First-principles data

1. amorphous Al2SiO5, Ge on Al's site: HSE06 (remark: this method missed its lab check; a learned potential made the glass; HSE06 spreads holes too much in silica) standard deviation over sites of the vertical charge transition level above the VBM, charge 0 to +1 0.43 eV, standard deviation over sites of the vertical charge transition level above the VBM, charge 0 to -1 0.39 eV, standard deviation over sites of the vertical charge transition level above the VBM, charge -1 to 0 0.24 eV
2. reedmergnerite (NaSi3BO8), electrons as charge carriers: HSE06 with spin–orbit coupling thermopower S with 1e+18 carriers/cm³ at 900 K -549 μV K⁻¹, thermopower S with 1e+19 carriers/cm³ at 900 K -352 μV K⁻¹, thermopower S with 1e+20 carriers/cm³ at 900 K -168 μV K⁻¹
3. orthorhombic ordered ZnTe0.8S0.2 in Imm2, Fe-for-Zn substitution, Wyckoff position 2a (0, 0, 0): HSE06 (0/−1) acceptor level above the valence band 1.84 eV, (0/−1) acceptor level below the conduction band 0.13 eV
4. triclinic potassium thallium ruthenium chloride (K2TlRuCl6) in P-1: r²SCAN+rVV10 shifted to the HSE06 gap theoretical E_onset − Eg 0.17 eV, direct optical absorption onset E_onset at 10 μm⁻¹ 3.09 eV, direct contribution to the absorption coefficient at 589 nm 0.89 per μm, photovoltaic efficiency limit of a 0.5 μm film from direct optical transitions 11.2 %